DFT results

r2SCAN gives monoclinic calcium rhodium arsenide (CaRh3As2) [C2/m, #12] a cell volume (Z = 6) of 605.5 Å³. vdW-DF3-opt2 gives monoclinic bismuth cadmium sulfide (Bi2CdS4) [C2/m, #12] a cell volume (28 atoms) of 683.5 Å³. r2SCAN gives HgMgZn2SeTe3 [Pm] a cell volume of 238.7 Å³ and a number of formula units Z of 1. r2SCAN predicts that Ni2PtZn4 [I4/mmm] has a conventional cell volume (Z = 2) of 195.2 Å³. LAK gives triclinic InTlP2Se6 [P-1, #2] a volume of the conventional unit cell of 586.0 Å³, a number of formula units Z of 2 and a volume per atom of 29.30 Å³. r2SCAN+rVV10 predicts that monoclinic thallium promethium samarium sulfide (Tl3PmSm2S6) [C2/m, #12] has a cell volume of 647.3 Å³ and a number of formula units Z of 2. r2SCAN gives MgPd5Te [P4/mmm] a volume of the conventional unit cell of 118.8 Å³ and a number of formula units Z of 1. r2SCAN gives trigonal strontium magnesium phosphide (SrMg5P4) [P-3m1, #164] a volume of the unit cell of 212.9 Å³, a number of atoms in the cell of 10 and a volume per atom of 21.29 Å³. MACE-MPA-0 (machine-learned potential) gives MgHg2ZnTe4 [R3m] a cell volume (hexagonal axes) of 831.9 Å³, a number of formula units Z of 3 and a volume per atom of 34.66 Å³. HSE06 gives Mg2La2Sb2P [I4/mmm] a unit cell volume of 388.3 Å³, a number of formula units Z of 2 and a volume per atom of 27.74 Å³. HSE06+D3 predicts that trigonal SbSiSe3 [P-31m, #162] has a conventional cell volume (10 atoms) of 248.5 Å³. r2SCAN predicts that rhombohedral Al2CaSb2O7 [R32, #155] has a unit cell volume (hexagonal axes, 36 atoms) of 546.1 Å³. r2SCAN predicts that cubic CmPd3 [Pm-3m, #221] has a cell volume V of 70.85 Å³ and a number of atoms in the cell of 4. PBEsol predicts that orthorhombic silver lithium telluride (AgLiTe) [Pnma, #62] has a volume of the unit cell (12 atoms) of 255.0 Å³. PBEsol predicts that hexagonal vanadium molybdenum nitride (VMoN2) [P63/mmc, #194] has a cell volume V of 72.76 Å³ and a number of formula units Z of 2. BEEF-vdW predicts that Ta3Cu2AuZn6 [Cmmm] has a cell volume V of 370.5 Å³ and a number of atoms in the cell of 24. PET-OMAD-S (machine-learned potential) gives rhombohedral sodium niobium oxide (NaNbO3) [R3c, #161] a cell volume (hexagonal axes) of 359.5 Å³, a number of formula units Z of 6 and a volume per atom of 11.98 Å³. r2SCAN predicts that monoclinic Ta5Ni6Sn6 intermetallic [Cm, #8] has a unit cell volume (Z = 2) of 622.9 Å³ and a volume per atom of 18.32 Å³. r2SCAN predicts that cubic HfTiMoNi intermetallic [F-43m, #216] has a unit-cell volume of 250.2 Å³ and a number of formula units Z of 4. GFN1-xTB (tight binding) predicts that trigonal InB5N3P3 [P3m1, #156] has a cell volume V (Z = 1) of 132.5 Å³. PBEsol predicts that rhombohedral Sn6B3O9BrCl2 [R3, #146] has a volume of the conventional unit cell (hexagonal axes) of 1139 Å³ and a number of formula units Z of 3. PBEsol predicts that Li3Nd3Te2O12 [Ia-3d] has a cell volume V of 1981 Å³ and a number of atoms in the cell of 160. vdW-DF3-opt2 gives hexagonal CuSnBi intermetallic [P63mc, #186] a volume of the unit cell (6 atoms) of 147.2 Å³. PET-OMAD-S (machine-learned potential) predicts that rhombohedral Al2In3As2Sb3 [R3m, #160] has a unit cell volume (hexagonal axes) of 890.3 Å³, a number of formula units Z of 3 and a volume per atom of 29.68 Å³. r2SCAN gives Li2EuGeO2S2 [C2] a unit cell volume (Z = 2) of 265.4 Å³. rMS-RPBEl gives orthorhombic ordered Sc0.6In0.2Ga0.2N [Imm2, #44] a unit-cell volume of 232.0 Å³ and a number of atoms in the cell of 20. r2SCAN gives rhombohedral Zr3Co8Cu intermetallic [R-3m, #166] a unit-cell volume (hexagonal axes, Z = 3) of 483.1 Å³. CHGNet 0.3.0 (machine-learned potential) gives orthorhombic cerium tin sulfide (Ce2SnS5) [Pbam, #55] (remark: doubtful: it relaxed to a cell whose proportions differ from the given one's by over 8%) a unit cell volume (Z = 2) of 357.6 Å³. r2SCAN predicts that orthorhombic scandium cobalt silicide (Sc3Co2Si3) [Cmcm, #63] has a unit cell volume (Z = 4) of 497.9 Å³ and a volume per atom of 15.56 Å³. r2SCAN gives cubic magnesium bismuth arsenide (Mg6Bi3As) [Ia-3, #206] a conventional cell volume (80 atoms) of 2334 Å³ and a volume per atom of 29.17 Å³. SG4 predicts that orthorhombic VWNi8 intermetallic [Pmmm, #47] has a unit cell volume of 111.4 Å³, a number of formula units Z of 1 and a volume per atom of 11.14 Å³. MS0 predicts that tetragonal potassium sodium sulfide (KNaS) [P4/nmm, #129] has a unit cell volume (Z = 2) of 153.1 Å³.